When KSnBr$_{3}$ (R$\bar{3}$) is calculated with r2SCAN+rVV10, the maximum zone-center phonon frequency without the nonanalytic correction is 173 cm^-1, the dominant Raman peak position (120–400 cm⁻¹ window) is 150 cm^-1, the Raman scattering efficiency of the strongest peak in the 120–400 cm⁻¹ range is 451.0 10⁻⁹ per cm and steradian, the differential Raman cross-section per unit volume summed over all non-LO lines between 120 and 400 cm⁻¹ is 752.2 10⁻⁹ per cm and steradian and the area of the most intense Raman band in the 120–400 cm⁻¹ range as a percentage of the full-spectrum area is 22 %.

When ScOCl (R-3m) is calculated with r2SCAN meta-GGA, the maximum zone-center phonon frequency without the nonanalytic correction is 568 cm^-1, the dominant Raman peak position (120–400 cm⁻¹ window) is 186 cm^-1, the Raman scattering efficiency of the strongest peak in the 120–400 cm⁻¹ range is 290.3 10⁻⁹ per cm and steradian, the differential Raman cross-section per unit volume summed over all non-LO lines between 120 and 400 cm⁻¹ is 479.9 10⁻⁹ per cm and steradian and the area of the most intense Raman band in the 120–400 cm⁻¹ range as a percentage of the full-spectrum area is 44 %.